First-principles data

According to r2SCAN, Eu2GeS4 (P21) has a fully spin-polarised energy range at the top of the valence band of 2.44 eV and an energy separation between the spin-up and spin-down conduction band minima of 0.26 eV.
At the r²SCAN+rVV10 level, monoclinic Tl$_2$PaU$_2$Se$_6$ (C2/m, no. 12) shows a fully spin-polarised energy range at the top of the valence band of 1.49 eV and an energy separation between the spin-up and spin-down conduction band minima of 0.41 eV.
According to r²SCAN+U, monoclinic Ag$_2$Ni$_3$F$_8$ (C2/m, no. 12) has a fully spin-polarised energy range at the top of the valence band of 0.07 eV and an energy separation between the spin-up and spin-down conduction band minima of 0.11 eV.
According to r²SCAN+U, triclinic Fe$_{11}$Ga$_{13}$O$_{32}$ (P$\bar{1}$, no. 2) has a fully spin-polarised energy range at the top of the valence band of 0.06 eV and an energy separation between the spin-up and spin-down conduction band minima of 0.01 eV.
At the r²SCAN+U level, trigonal CaGaNpCl$_6$ (P$\bar{3}$1c, no. 163) shows a fully spin-polarised energy range at the top of the valence band of 0.87 eV and an energy separation between the spin-up and spin-down conduction band minima of 0.76 eV.
According to r²SCAN+rVV10, monoclinic KCeSiS$_4$ (P2$_1$/m, no. 11) has a fully spin-polarised energy range at the top of the valence band of 1.40 eV and an energy separation between the spin-up and spin-down conduction band minima of 0.77 eV.
According to r²SCAN+U, trigonal KTlNiF$_6$ (P$\bar{3}$1c, no. 163) has a fully spin-polarised energy range at the top of the valence band of 0.12 eV and an energy separation between the spin-up and spin-down conduction band minima of 0.05 eV.
According to r2SCAN, PbFCl-type EuBrF (P4/nmm) has a fully spin-polarised energy range at the top of the valence band of 4.12 eV and an energy separation between the spin-up and spin-down conduction band minima of 0.34 eV.
According to r²SCAN+rVV10, triclinic C$_{30}$H$_{32}$N$_6$NiO$_4$P$_2$S$_4$ (P$\bar{1}$, no. 2) has a fully spin-polarised energy range at the top of the valence band of 0.60 eV and an energy separation between the spin-up and spin-down conduction band minima of 0.00 eV.
According to r²SCAN+U, Cl6 Fr2 U1 (P-3m1) has a fully spin-polarised energy range at the top of the valence band of 1.56 eV and an energy separation between the spin-up and spin-down conduction band minima of 0.92 eV.
According to r²SCAN+U, MgV2O2F6 (C2) has a fully spin-polarised energy range at the top of the valence band of 1.94 eV and an energy separation between the spin-up and spin-down conduction band minima of 0.88 eV.
At the r²SCAN+U+rVV10 level, triclinic Fe(CF$_3$SO$_3$)$_2$·6H$_2$O (P$\bar{1}$, no. 2) shows a fully spin-polarised energy range at the top of the valence band of 1.42 eV and an energy separation between the spin-up and spin-down conduction band minima of 0.23 eV.